{"formula": "In2AsP", "sg": "P-4m2", "xc": "PBE", "unit cell volume [Å³]": 112.0, "number of formula units Z": 1}
{"formula": "trigonal Ge2MgNaScSe6", "sg": "P312", "xc": "r2SCAN+rVV10", "unit cell volume (11 atoms) [Å³]": 278.7}
{"formula": "monoclinic CeCl5Rb", "sg": "C2/c", "xc": "r2SCAN+rVV10", "unit cell volume (Z = 4) [Å³]": 856.5}
{"formula": "tetragonal Ga2S6Sr3", "sg": "I4/mmm", "xc": "SCAN+rVV10", "unit cell volume [Å³]": 519.9, "number of atoms in the cell": 22, "volume per atom [Å³]": 23.63}
{"formula": "tetragonal CdHg2Se4Sn", "sg": "I-42m", "xc": "PBEsol", "unit cell volume (16 atoms) [Å³]": 490.3}
{"formula": "orthorhombic GeIr6Zn5", "sg": "Cmmm", "xc": "r²SCAN", "unit cell volume [Å³]": 325.7, "number of formula units Z": 2}
{"formula": "TiTaSiGe", "sg": "Pmmm", "xc": "PBE", "unit cell volume [Å³]": 128.2, "number of formula units Z": 2}
{"formula": "monoclinic CoNi2S4Si", "sg": "C2", "xc": "r²SCAN", "unit cell volume [Å³]": 268.8, "number of atoms in the cell": 16, "volume per atom [Å³]": 16.80}
{"formula": "rhombohedral C2W", "sg": "R-3m", "xc": "optB86b-vdW", "unit cell volume (hexagonal axes, Z = 3) [Å³]": 77.42}
{"formula": "Y2As", "sg": "P4/nmm", "xc": "LDA", "unit cell volume [Å³]": 139.0, "number of formula units Z": 2}
{"formula": "hexagonal F6K2Zr", "sg": "P-62m", "xc": "r²SCAN", "unit cell volume [Å³]": 124.1, "number of atoms in the cell": 9}
{"formula": "orthorhombic Li2O3Si", "sg": "Cmc21", "xc": "SevenNet-l3i5 (machine-learned potential)", "unit cell volume (24 atoms) [Å³]": 245.2}